Simulation summary

With r²SCAN, we obtain for cubic Ti₆Co₇Al₁₆ (Fm-3m, #225) a unit cell volume (116 atoms) of 1596 Å³.
Calculations on orthorhombic Ca₂Nd₂NiMnO₈ (Cmme, #67) with r²SCAN yield a unit cell volume (56 atoms) of 686.6 Å³.
Calculations on Zn4SeS3 (Cm) with LDA yield a unit cell volume of 309.1 Å³ and a number of formula units Z of 2.
Calculations on orthorhombic Y₂Pt₁₀Al₃Ga (Amm2, #38) with PET-OMAD-S (machine-learned potential) yield a unit cell volume of 497.3 Å³ and a number of formula units Z of 2.
With GGA-PBEsol, we obtain for tetragonal KAlSn₂O₆ (P4/mmm, #123) a unit cell volume (Z = 1) of 127.4 Å³.
With r²SCAN, we obtain for orthorhombic WReB₄ (Pmma, #51) a unit cell volume (12 atoms) of 111.4 Å³.
With r²SCAN, we obtain for WC-type RuB a unit cell volume of 20.10 Å³ and a number of atoms in the cell of 2.
Calculations on AlGeSe (P2/m) with r2SCAN+rVV10 yield a unit cell volume (12 atoms) of 295.7 Å³ and a volume per atom of 24.64 Å³.